Computed values

Within r2SCAN+rVV10, monoclinic PtNiSe$_{4}$ (P2/m, monoclinic) is found to have an E$_{exf}$ per unit area of 25.6 meV Å⁻², an exfoliation energy of 99 meV atom⁻¹ and a monolayer ionization potential of 5.56 eV.

Within r2SCAN+rVV10, trigonal Tc$_{2}$EuO$_{8}$ (P$\bar{3}$m1, trigonal) is found to have an E$_{exf}$ per unit area of 25.5 meV Å⁻², an exfoliation energy of 81 meV atom⁻¹, a monolayer ionization potential of 5.49 eV and a single-layer electron affinity of 5.36 eV.

Within r2SCAN+rVV10, rhombohedral Cd$_{2}$P$_{2}$Se$_{6}$ (R$\bar{3}$, rhombohedral) is found to have an E$_{exf}$ per unit area of 16.4 meV Å⁻², an exfoliation energy of 60 meV atom⁻¹, a monolayer ionization potential of 5.89 eV and a single-layer electron affinity of 4.04 eV.

monoclinic V$_{2}$PtTe$_{6}$ (C2/m, monoclinic) was studied in r2SCAN+rVV10, where its E$_{exf}$ per unit area equals 23.7 meV Å⁻², its exfoliation energy equals 101 meV atom⁻¹, its exfoliation energy E$_{exf}$ with the layer frozen at its bulk geometry equals 29.8 meV Å⁻², its density of states D(E$_{F}$) of the free-standing layer equals 0.40 per eV per atom and its monolayer work function equals 5.07 eV.

monoclinic MoCl$_{3}$ (C2/m, monoclinic) was studied in r2SCAN+U+rVV10, where its E$_{exf}$ per unit area equals 12.8 meV Å⁻², its exfoliation energy equals 53 meV atom⁻¹, its monolayer ionization potential equals 7.55 eV and its single-layer electron affinity equals 3.61 eV.

Dy(NO₃)₃ (No. 14) was studied in r2SCAN+rVV10 (remark: 4f levels left out), where its E$_{exf}$ per unit area equals 15.5 meV Å⁻², its exfoliation energy equals 17 meV atom⁻¹, its monolayer ionization potential equals 8.60 eV, its single-layer electron affinity equals 4.69 eV and its layer height h from lowest to highest nucleus equals 9.56 Å.

orthorhombic Ni$_{3}$Ta$_{3}$Cs$_{4}$As$_{6}$ (C222, orthorhombic) was studied in r2SCAN+rVV10, where its E$_{exf}$ per unit area equals 10.3 meV Å⁻².

Ni2CrTe3 (P21/m) was studied in r2SCAN+rVV10, where its E$_{exf}$ per unit area equals 24.9 meV Å⁻².

Within r2SCAN+rVV10, monoclinic CrO$_{2}$F$_{2}$ (P2$_{1}$/c, monoclinic) is found to have an E$_{exf}$ per unit area of 16.5 meV Å⁻², an exfoliation energy of 35 meV atom⁻¹, a monolayer ionization potential of 9.26 eV and a single-layer electron affinity of 6.15 eV.

Within r2SCAN+rVV10, rhombohedral Rh$_{3}$Ba$_{8}$O (R$\bar{3}$m, rhombohedral) is found to have an E$_{exf}$ per unit area of 32.1 meV Å⁻², an exfoliation energy of 172 meV atom⁻¹, an interlayer binding energy for an energetically more favourable stacking of 33.6 meV Å⁻², a density of states D(E$_{F}$) of the free-standing layer of 0.69 per eV per atom and a monolayer work function of 2.49 eV.

rhombohedral Hf$_{5}$P$_{2}$Te$_{4}$ (R$\bar{3}$m, rhombohedral) was studied in r2SCAN+rVV10, where its E$_{exf}$ per unit area equals 22.8 meV Å⁻², its exfoliation energy equals 26 meV atom⁻¹, its interlayer binding energy for an energetically more favourable stacking equals 23.1 meV Å⁻², its density of states D(E$_{F}$) of the free-standing layer equals 0.24 per eV per atom and its monolayer work function equals 5.14 eV.

trigonal V$_{2}$NiSe$_{4}$ (P$\bar{3}$m1, trigonal) was studied in r2SCAN+rVV10, where its E$_{exf}$ per unit area equals 25.8 meV Å⁻².